{"formula": "TlErTe2", "sg": "R-3m", "xc": "r2SCAN+rVV10 and r2SCAN", "electron Frohlich coupling": 1.50, "electron polaron binding [meV]": 24, "electron polaron mass [m_e]": 0.70, "hole Frohlich coupling": 0.846, "hole polaron binding [meV]": 13, "hole polaron mass [m_e]": 0.24}
{"formula": "Cs2Te", "sg": "Pnma", "xc": "r2SCAN+rVV10 and r2SCAN", "electron Frohlich coupling": 2.44, "electron polaron binding [meV]": 29, "electron polaron mass [m_e]": 0.48, "mean longitudinal polar phonon [meV]": 12}
{"formula": "CuCd2GaSe4", "sg": "I-42m", "xc": "r2SCAN+rVV10 and r2SCAN", "electron Frohlich coupling": 0.218, "electron polaron binding [meV]": 5.5, "electron polaron mass [m_e]": 0.079, "hole Frohlich coupling": 0.802, "hole polaron binding [meV]": 20, "mean longitudinal polar phonon [meV]": 25}
{"formula": "SrSe3", "sg": "P-42_1m", "xc": "r2SCAN+rVV10 and r2SCAN", "electron Frohlich coupling": 1.51, "electron polaron binding [meV]": 28, "electron polaron mass [m_e]": 0.94, "hole Frohlich coupling": 2.06, "hole polaron binding [meV]": 38, "hole polaron mass [m_e]": 2.0}